a thermal average over PBEsol's bands (fitted to HSE06's) run on zinc blende GaN in F-43m, carriers: electrons finished: electron conductivity effective mass (HSE06) = 0.201 m_0
a thermal average over PBEsol's bands (fitted to HSE06's, with spin-orbit coupling) run on cubic MgTe in F-43m finished: electron conductivity effective mass (HSE06) = 0.374 m_0, hole transport effective mass m*_σ from HSE06 bands = 0.901 m_0